Computed values

[r2SCAN] orthorhombic Mg3MoN4 (Pmn21): energy above the convex hull = 0.0 meV/atom, energy of cohesion = 4.74 eV atom⁻¹, volumetric mass density = 3.65 g cm⁻³
[r2SCAN with HSE06 band edges] MgPd contact on BP(001) (remark: this method failed its lab check): n-type barrier height = 1.26 eV, p-type barrier height = 0.69 eV
[r2SCAN] orthorhombic MgSiAsP (I212121): average LO phonon energy = 50 meV
[r2SCAN] orthorhombic La4PN2 (Cmcm): 2p orbital population per N atom (occupied states) = 3.9, centroid of the occupied N 2p PDOS (EF = 0) = -2.86 eV
[r2SCAN] cubic Sr2GeS4 (Fd-3m): volume per atom = 26.2 Å³/atom
[r2SCAN] monoclinic LiVMoO6 (Cm): V NQCC (absolute value) = 6.01 MHz, max. NQR freq. (V) = 1.23 MHz, Vzz at the Mo nucleus = 7.90 ×10²¹ V/m², EFG asymmetry parameter η at the Mo site = 0.96, Mo NQCC (absolute value) = 4.20 MHz, max. NQR freq. (Mo) = 1.12 MHz
[HSE06] Li5IrO6 (C2/m): magnitude of the largest Ir magnetic moment within atomic spheres = 0.82 Bohr magnetons, magnitude of the largest O magnetic moment within atomic spheres = 0.20 Bohr magnetons
[r2SCAN with HSE06 band edges] Cu2TiTe3 (C2/m), F on Te's site, site 4i at 0.42 0 0.64 (remark: further charges may be stable): donor level (+/0) above Ev = 0.14 eV, donor level (+/0) below Ec = 0.25 eV
[r2SCAN] La2Hf2O7 pyrochlore: ΔHf = -3.85 eV atom⁻¹
[r2SCAN+rVV10] CClF3 (Cmc21): nearest-neighbour bond length d(C–F) = 1.33 angstrom, nearest-neighbour bond length d(C–Cl) = 1.76 angstrom
[r2SCAN] tetragonal CrPd6Ag (P4/mmm): nearest-neighbour bond length d(Cr–Pd) = 2.73 angstrom, distance between nearest palladium atoms = 2.73 angstrom, nearest-neighbour bond length d(Pd–Ag) = 2.78 angstrom
[r2SCAN + SOC] CuIn3P2S2 (P-4m2), electrons (remark: The undoped crystal's own electrons and holes change the coefficient by 10 μV/K or more up to 10¹⁸ per cm³ at 600 K and up to 10¹⁹ at 900 K, and the second set's often at heavier doping and lower temperature too. Those values hang on the gap, and on giving electrons and holes the same relaxation time. r2SCAN usually makes a gap too narrow. HSE06 gives these bands a gap of 1.02 eV): Seebeck coefficient at 900 K and a carrier concentration of 1e+18 cm⁻³ = -147 μV K⁻¹, Seebeck coefficient at 900 K and a carrier concentration of 1e+19 cm⁻³ = -142 μV K⁻¹, Seebeck coefficient at 900 K and a carrier concentration of 1e+20 cm⁻³ = -75 μV K⁻¹
[PET-OMat-S (machine-learned potential)] tetragonal HfTiAu2 (P4mm), at 7.5 GPa: lowest Γ-point phonon frequency excluding acoustic modes (imaginary reported as negative) = 103.2 cm-1
[r2SCAN+rVV10] tetragonal Ag4HfTe4 (I-42m), at 300 K: phonon frequency below which 50% of the heat is carried for a grain size of 100 nm = 20 cm-1, phonon frequency below which 90% of the heat is carried for a grain size of 100 nm = 49 cm-1
[phonons alone in r2SCAN, at 300 K] NiCu7 (Fm-3m): electron mean free path λ at room temperature (r2SCAN, with any SOC correction) = 38.1 nm, phonon contribution to the electrical resistivity at room temperature at the r2SCAN level, with any spin-orbit coupling (SOC) correction included = 2.78 μΩ·cm
[r2SCAN+rVV10] orthorhombic H2S (Pbcm): elastic constant C11 = 15.4 GPa, elastic constant C12 = 6.3 GPa, elastic constant C13 = 4.9 GPa, elastic constant C22 = 20.5 GPa, elastic constant C23 = -0.6 GPa, elastic constant C33 = 19.2 GPa
[r2SCAN] epsilon-Ag3Sn, isolated V solute atom (remark: it replaces Ag; with a chemical potential of 0.0 eV for the replaced atom): heat of solution ΔH_sol from the pure element = 0.59 eV
[HSE06] BiNpCl6 (R-3): calculated band gap Eg = 2.89 eV
[HSE06] hexagonal VFeBi (P63/mmc) (remark: doubtful: the cell isn't fully relaxed): total magnetic moment per atom = 1.99 μB/atom
[r2SCAN] orthorhombic HfZrP2S2 (Imm2): mean Bader charge on hafnium atoms = 2.04 e, mean Bader charge on zirconium atoms = 1.97 e, mean Bader charge on phosphorus atoms = -0.89 e, mean Bader charge on sulfur atoms = -1.11 e
[r2SCAN+U] DyCoO3 (Pnma): Vzz at the Co nucleus = -1.49 ×10²¹ V/m², EFG asymmetry parameter η at the Co site = 0.96, Co NQCC (absolute value) = 15.1 MHz, max. NQR freq. (Co) = 2.92 MHz
[r2SCAN with HSE06 band edges] BaSr2AlO4F (I4/mcm), Sr vacancy (remark: further charges may be stable): ZPL energy for electron capture by the -1 charge state = 4.49 eV, relaxation energy for electron capture in charge state -1 = 1.28 eV, avg. phonon energy (e⁻ capture at q = -1) = 56 meV, lower bound on the electron–phonon coupling strength (Huang–Rhys S) for electron capture at defect charge -1 = 22.9, classical nonradiative multiphonon (NMP) barrier for electron capture in charge state -1 = 2.00 eV, peak photon energy emitted if electron capture by the -1 charge state is radiative = 3.21 eV
[r2SCAN shifted to the HSE06 gap] rhombohedral Li3Sc3HfS8 (R-3m): long-wavelength index of refraction = 2.50, ion-clamped dielectric constant = 6.26, index of refraction at 589 nm = 2.70, Δn (long-wavelength limit) = 0.204, birefringence value (Δn) at λ = 589 nm = 0.286, direct absorption onset at α = 1 μm⁻¹ = 3.25 eV
[r2SCAN] rhombohedral CaCN2 (R-3m): calculated Eg (direct) = 4.84 eV